First-principles data

With HSE06 configuration-coordinate curves (equal parabolas), with PBE+U band edges corrected to HSE06, we obtain for C in Ga32In4N36 an activation energy for hole capture of 0.118 eV.